First-principles data

R3m InSe(0001) on top of P4_2/nmc ZrO2(101) was studied in r2SCAN+rVV10 with HSE06 band edges, where its valence band step from ZrO2 to InSe equals 2.53 eV and its conduction band step from ZrO2 to InSe equals -2.04 eV.